Computed values

Sc5SbSe4 in #71 was studied in r²SCAN, where its mean ε2 over 800–2500 nm (interband only, no Drude term) equals 6.4.
Within r²SCAN, Ba2BiCmO6 in P21/c (at 300 K) is found to have an upper cut-off frequency enclosing 50% of the integrated spectral thermal conductivity κ(ω) for 100 nm grains of 72 1/cm and an upper cut-off frequency enclosing 90% of the integrated spectral thermal conductivity κ(ω) for 100 nm grains of 280 1/cm.
ScAuBa2O6 in #225 (T = 300 K) was studied in r²SCAN, where its median mean free path Λ of thermal energy carriers equals 45 nm, its v_median of heat-carrying phonons equals 3.2 km/s and its median relaxation time of heat-carrying phonons equals 15 ps.
Pt3Cu2La in #65 was studied in GGA-PBEsol, where its room-temperature resistivity equals 17.2 uOhm cm.